First-principles data

Formula  Symmetry  Method  Remark  Result
cubic beryllium phosphide  Ia-3, #206  r2SCAN+rVV10  -  unit cell volume 1054 Å³; number of atoms in the cell 80
orthorhombic Zr3Bi2Sb  Cmcm, #63  PET-OMAD-S (machine-learned potential)  -  unit cell volume (24 atoms) 573.6 Å³
CuAgAl2S4  I-4  PET-OMAD-S (machine-learned potential)  -  unit cell volume 309.0 Å³; number of atoms in the cell 16
monoclinic NaSiBO4  P21/c, #14  DFT (r2SCAN)  -  unit cell volume 589.1 Å³; number of atoms in the cell 56; volume per atom 10.52 Å³
rhombohedral FrLuSe2  R-3m, #166  PET-MAD-S 1.6+D3(BJ) (machine-learned potential)  -  unit cell volume (hexagonal axes) 383.3 Å³; number of formula units Z 3; volume per atom 31.94 Å³
orthorhombic lead fluoride  -  DFT (LDA)  -  unit cell volume 178.1 Å³; number of atoms in the cell 12
LaYPdZn  F-43m  DFT (r2SCAN)  -  unit cell volume 381.9 Å³; number of formula units Z 4
tetragonal TiNiFe2Ir2Al2  P-4m2, #115  DFT-PBEsol  not the ground state  unit cell volume 100.7 Å³; number of atoms in the cell 8; volume per atom 12.59 Å³
orthorhombic Ti5NbZn6  Immm, #71  MACE-MPA-0 (machine-learned potential)  -  unit cell volume 375.9 Å³; number of formula units Z 2
tetragonal Ag2CuAl  P4/mmm, #123  DFT-PBEsol  -  unit cell volume 59.35 Å³; number of atoms in the cell 4
SrBiF5  C2/c  DFT-PBEsol  -  unit cell volume (Z = 4) 401.3 Å³; volume per atom 14.33 Å³
triclinic LaMgN3  P-1, #2  DFT (r2SCAN)  -  unit cell volume (10 atoms) 136.5 Å³
triclinic Hf3Sn5S12  P-1, #2  r2SCAN+rVV10  -  unit cell volume 443.6 Å³; number of atoms in the cell 20; volume per atom 22.18 Å³
orthorhombic Sr2Au2Bi  Immm, #71  DFT-PBEsol  -  unit cell volume (10 atoms) 276.1 Å³
CoPtGeAs  P3m1  DFT (r2SCAN)  -  unit cell volume 60.92 Å³; number of formula units Z 1; volume per atom 15.23 Å³
orthorhombic Li4ZnCdGe2S8  Amm2, #38  DFT-PBEsol  doubtful: it relaxed to a cell whose proportions differ from the given one's by over 8%  unit cell volume 648.4 Å³; number of formula units Z 2